Calculated properties

- Ce2O2S (P-3m1): DFT-r2SCAN cell volume V (5 atoms) 95.05 Å³, volume per atom 19.01 Å³
- Na$_{5}$InO$_{4}$ (Pmmn, no. 59): DFT-r2SCAN unit-cell volume (20 atoms) 304.2 Å³